Computed values

Compound, Symmetry, Theory, Remark, K/G, Compressional wave velocity [km s⁻¹], Transverse sound velocity [km s⁻¹], Average sound velocity [km s⁻¹], Debye temperature θD [K], Minimum lattice thermal conductivity κ_min [W/m-K]
Rh9Sr2B6, No. 191, r2SCAN, "metallic, and in good metals electrons carry most of the heat", 2.01, 6.28, 3.43, 3.83, 475, 1.3
Cu2MgP2O8, No. 1, r2SCAN, -, 1.82, 6.29, 3.55, 3.95, 529, 1.5
PdSr3Ba6, No. 166, r2SCAN, "metallic, and in good metals electrons carry most of the heat", 1.84, 2.29, 1.29, 1.43, 110, 0.18
YVFe11, Imm2, r2SCAN, "metallic, and in good metals electrons carry most of the heat", 1.83, 5.86, 3.30, 3.67, 461, 1.2
IrEuP, No. 198, r2SCAN, "metallic, and in good metals electrons carry most of the heat", 3.67, 3.95, 1.77, 1.99, 217, 0.56
BiLa3Te3, No. 148, r2SCAN+rVV10, -, 2.07, 3.32, 1.80, 2.01, 180, 0.35
V4SrBaN8, No. 162, r2SCAN, -, 2.01, 6.03, 3.30, 3.68, 446, 1.2
Y3AuSe2, Immm, r2SCAN+rVV10, "metallic, and in good metals electrons carry most of the heat", 1.99, 4.29, 2.35, 2.62, 269, 0.59
AlZn2Hf, No. 123, r2SCAN, "metallic, and in good metals electrons carry most of the heat", 1.44, 5.06, 3.04, 3.36, 396, 0.97
YRu2RhGa4, R-3m, r2SCAN, "metallic, and in good metals electrons carry most of the heat", 2.17, 5.03, 2.69, 3.00, 354, 0.91
TlPr2, No. 59, r2SCAN, "metallic, and in good metals electrons carry most of the heat", 2.40, 2.98, 1.54, 1.73, 162, 0.34
CuZrY2, No. 123, r2SCAN, "metallic, and in good metals electrons carry most of the heat", 1.95, 4.38, 2.42, 2.69, 278, 0.61
Sc4GeC2Bi, P-6m2, r2SCAN, "metallic, and in good metals electrons carry most of the heat", 1.61, 5.74, 3.35, 3.72, 424, 1.0
Pt7Ni4, No. 2, r2SCAN, "metallic, and in good metals electrons carry most of the heat", 2.68, 4.44, 2.21, 2.48, 307, 0.85
NH4Be2(BO3)F2 (ABBF), No. 146, r2SCAN+rVV10, -, 1.43, 7.42, 4.46, 4.93, 727, 2.2
PtLi, No. 187, r2SCAN, "metallic, and in good metals electrons carry most of the heat", 2.27, 4.03, 2.12, 2.37, 296, 0.81